r²SCAN predicts that BaGaN [Cm] has a total magnetic moment of 0.00 μB per formula unit.
r²SCAN predicts that V7Pt [I4/mmm] has a total magnetic moment of 0.00 μB per formula unit.
GGA-PBE gives TaNb2Ni3 [Pmma] a total magnetic moment of 0.00 μB per formula unit.
r2SCAN+rVV10 gives TiSi2O6 [P43212] a total magnetic moment of 0.00 μB per formula unit.
r2SCAN+rVV10 predicts that Ce2N2Po [C2/m] has a total magnetic moment of 0.00 μB per formula unit.
r2SCAN+U gives Co3Rh4O12 [Im-3] a total magnetic moment of 1.00 μB per formula unit.
GGA-PBEsol gives FeAlGe [I4mm] (remark: other calculations of this phase find no net moment) a total magnetic moment of 0.99 μB per formula unit.
r²SCAN predicts that ZrCoNiSi2 [I-4m2] (remark: other calculations of this phase find no net moment) has a total magnetic moment of 1.30 μB per formula unit.
r²SCAN gives Th2C2Te [C2/c] a total magnetic moment of 0.00 μB per formula unit.
r²SCAN gives Pb3(AsO4)2 (trilead diarsenate) [P21/c] a total magnetic moment of 0.00 μB per formula unit.
HSE gives zircon-type lutetium vanadate [I41/amd] a total magnetic moment of 0.00 μB per formula unit.
r2SCAN+rVV10 gives Li3BiSe3 [R3c] a total magnetic moment of 0.00 μB per formula unit.
PBE0 gives PbPdF4 [I4/mcm] a total magnetic moment of 0.00 μB per formula unit.
GGA-PBEsol predicts that InPNi2O6 [R3] has a total magnetic moment of 0.00 μB per formula unit.
r2SCAN+rVV10 predicts that Co2FeRuS5 [I-4] has a total magnetic moment of 0.25 μB per formula unit.
r²SCAN gives Mg2ZnO3 [I4/mmm] a total magnetic moment of 0.00 μB per formula unit.
r²SCAN gives Ti5CN4 [R-3m] a total magnetic moment of 0.00 μB per formula unit.
r²SCAN predicts that CoNi [R-3m] has a total magnetic moment of 2.47 μB per formula unit.
GGA-PBE gives BaMnWSnO6 [F-43m] (remark: another spin order may be lower) a total magnetic moment of 4.72 μB per formula unit.
HSE06+D3 predicts that hematite (iron sesquioxide) has a total magnetic moment of 0.00 μB per formula unit.
r²SCAN gives La12ZrIn3 [P4/mmm] a total magnetic moment of 0.38 μB per formula unit.
GGA-PBE gives FeAl (iron monoaluminide) [Pm-3m] a total magnetic moment of 0.7 μB per formula unit.
r2SCAN+U gives MgCoMnF6 [Cmm2] a total magnetic moment of 0.00 μB per formula unit.
GGA-PBEsol gives Pb2RuTiO6 [I4/m] (remark: another spin order may be lower) a total magnetic moment of 1.98 μB per formula unit.